## YSi<sub>0.767</sub>Ge<sub>0.233</sub> (Cmcm), random-alloy phase
r2SCAN meta-GGA results
alloy mixing energy E<sub>mix</sub>: 3.3 meV atom⁻¹
regular-solution interaction parameter: 0.037 eV per shared site
density ρ: 4.82 g/cm3
volume in excess of the Vegard's law prediction: -0.1 %

## ordered Sc<sub>0.25</sub>Ga<sub>0.75</sub>N (Cm), scandium-site magnesium
HSE06 hybrid DFT results
remark: further charges may be stable
photoluminescence linewidth at 300 K for recombination of a conduction-band electron with the defect in charge state 0: 0.49 eV

## CsCl-type RuAl
G₀W₀@r2SCAN results
τ<sub>e</sub> at 2 eV (G₀W₀): 6.7 fs
electron IMFP at 2 eV (G0W0): 3.5 nm
electron IMFP at 5 eV (G0W0): 2.2 nm
τ<sub>h</sub> at 2 eV (G₀W₀): 2.1 fs
hole IMFP at 2 eV (G0W0): 0.7 nm

## Mn<sub>5</sub>Co<sub>4</sub>Ru (P4/mmm)
r2SCAN meta-GGA results
EFG tensor eigenvalue V<sub>zz</sub> for Ru: -0.64 ×10²¹ V/m²
EFG asymmetry parameter η at the Ru site: 0.00
Ru NQCC (absolute value): 7.11 MHz
highest zero-field quadrupole resonance frequency of the Ru nuclei: 2.13 MHz

## YCuTl<sub>5</sub> (P4/mmm), in the unit cell of YCuIn<sub>5</sub>
DFT (PBEsol) results
remark: doubtful
mean density of states in a window of roughly ±0.2 eV centred on E<sub>F</sub>: 0.481 states/eV per atom

## FeVTe2 (Pmna)
r2SCAN+rVV10 results
Fe 3d partial density of states at the Fermi level per eV per Fe atom: 0.18
V 3d partial density of states at the Fermi level per eV per V atom: 0.23
Te 5s partial density of states at the Fermi level per eV per Te atom: 0.002
Te 5p partial density of states at the Fermi level per eV per Te atom: 0.028

## Ba2Cd2As3 (C2/m)
HSE06+SOC results
electrical conductivity per relaxation time σ/τ of the undoped material at 600 K: 0.011 ×10¹⁸ per Ω m s
electrical conductivity per relaxation time σ/τ of the undoped material at 900 K: 0.15 ×10¹⁸ per Ω m s

## NASICON-type Na<sub>3</sub>Sc<sub>2</sub>(PO<sub>4</sub>)<sub>3</sub> (Cc)
r2SCAN meta-GGA results
B/G ratio: 1.87
longitudinal sound velocity: 7.32 km s⁻¹
transverse sound velocity: 4.09 km s⁻¹
average sound velocity: 4.55 km s⁻¹
Θ<sub>D</sub>: 576 K
κ<sub>L</sub>,min: 1.6 W/mK